Simulation summary

* Ni$_3$Ga$_2$Ge (P$\bar{3}$m1, no. 164): r2SCAN conventional cell volume (6 atoms) 72.46 Å³
* CsAs$_4$N$_3$O$_6$ (P6/mmm, no. 191): GAM unit cell volume (Z = 1) 263.8 Å³
* BaAu$_2$F$_{12}$ (P1, no. 1): r2SCAN+rVV10 unit cell volume (Z = 1) 223.0 Å³
* CuAl$_7$ (Cmmm, no. 65): SG4 unit cell volume (16 atoms) 247.2 Å³, volume per atom 15.45 Å³
* Co$_5$IrPt$_6$ (Immm, no. 71): r2SCAN unit cell volume (Z = 2) 328.6 Å³
* Fe6NO (R-3): r2SCAN unit cell volume (hexagonal axes, 24 atoms) 262.1 Å³
* CaPd2AuGe (P4/nmm): r2SCAN unit cell volume (Z = 2) 191.7 Å³
* YMgAu$_2$ (P4/mmm, no. 123): r2SCAN volume of the conventional unit cell (4 atoms) 81.56 Å³, volume per atom 20.39 Å³
* Ga$_4$AlN$_2$As$_3$ (R3m, no. 160): r2SCAN+SOC volume of the conventional unit cell (hexagonal axes) 537.3 Å³, number of formula units Z 3
* GaNiO$_3$ (R$\bar{3}$, no. 148): PBEsol (remark: not the ground state) cell volume V (hexagonal axes) 280.5 Å³, number of formula units Z 6
* Ca2ZrMnO6 (Fm-3m): PBEsol (remark: not the ground state) unit cell volume 471.1 Å³, number of atoms in the cell 40
* CaZnAs (C2/m): r2SCAN volume of the conventional unit cell (12 atoms) 271.9 Å³